Simulation summary

r2SCAN+rVV10 gives Ti3PtP2 (space group Pmma) a M_tot per f.u. of 0.00 μB. r2SCAN predicts that CrNi14Pt (space group P4/mmm) has a M_tot per f.u. of 13.61 μB. r2SCAN+rVV10 gives VS2Br2 (space group P-1) a M_tot per f.u. of 0.00 μB. PBE gives nickel monoxide (space group Fm-3m) (remark: not the ground state; doubtful) a M_tot per f.u. of 1.61 μB. r2SCAN+rVV10 predicts that Li2BaCl4 (space group I-42m) has a M_tot per f.u. of 0.00 μB. HSEsol predicts that chalcopyrite zinc tin diphosphide has a M_tot per f.u. of 0.00 μB. r2SCAN+rVV10 predicts that KScO2 (space group R-3m) has a M_tot per f.u. of 0.00 μB. mBJ gives CuCr4AlSe8 (space group F-43m) a M_tot per f.u. of 12.00 μB. r2SCAN predicts that Heusler SnPt2Sc has a M_tot per f.u. of 0.00 μB. r2SCAN gives trizinc bis(orthophosphate) (space group P2_1/c) a M_tot per f.u. of 0.00 μB. r2SCAN+rVV10 predicts that MgCsP7 (space group P2_12_12_1) has a M_tot per f.u. of 0.00 μB. PBEsol gives Ga4CuCo5 (space group P4/mmm) (remark: other calculations of this phase find no net moment) a M_tot per f.u. of 0.63 μB. PBEsol predicts that NbScN2 (space group P6_3/mmc) has a M_tot per f.u. of 0.00 μB. r2SCAN+rVV10 gives VZr2S4Se2 (space group P3m1) (remark: another spin order may be lower) a M_tot per f.u. of 0.99 μB. r2SCAN predicts that Fe2Sb3O7 (space group Cmc21) has a M_tot per f.u. of 0.00 μB. r2SCAN+U predicts that V3AlO6F2 (space group Pmm2) (remark: the magnetic order is undecided) has a M_tot per f.u. of 4.00 μB. r2SCAN gives BeCuTl2F6 (space group P-1) a M_tot per f.u. of 1.0 μB. r2SCAN+rVV10 predicts that C2H5CuO4P (space group P2_1/c) has a M_tot per f.u. of 0.00 μB. r2SCAN gives AgPt2Pd9 (space group P4/mmm) a M_tot per f.u. of 3.59 μB. HISS predicts that Mn3VRh4 (space group Im-3m) has a M_tot per f.u. of 15.55 μB. r2SCAN+rVV10 predicts that Tl2Ba3O6 (space group I4/mmm) has a M_tot per f.u. of 0.00 μB. r2SCAN gives FrV3O12Te2 (space group P6_3) a M_tot per f.u. of 0.00 μB. r2SCAN predicts that Sr2LaV2O7 (space group P21/m) has a M_tot per f.u. of 0.00 μB. r2SCAN gives HfCuCsTe3 (space group Cmcm) a M_tot per f.u. of 0.00 μB. r2SCAN gives uranyl oxide (space group C2/m) a M_tot per f.u. of 0.00 μB. r2SCAN+U predicts that BaNiSi2O6 (space group I4/mmm) has a M_tot per f.u. of 0.00 μB. r2SCAN+rVV10 gives Ni3Bi2S2 (space group Pmm2) a M_tot per f.u. of 0.00 μB. r2SCAN gives calcium metaborate (space group P2_1/c) a M_tot per f.u. of 0.00 μB. r2SCAN predicts that Pt3Zr3Hf2 (space group P6_3/mcm) has a M_tot per f.u. of 0.00 μB. PBEsol predicts that Co4Fe3Ge (space group P4/mmm) has a M_tot per f.u. of 14.22 μB. optB88-vdW predicts that Fe2ScLiO4 (space group P4/mmm) (remark: another spin order may be lower) has a M_tot per f.u. of 5.58 μB. r2SCAN0 gives Sr23Hf4TiO32 (space group Cmmm) (remark: the magnetic order is undecided) a M_tot per f.u. of 2.00 μB.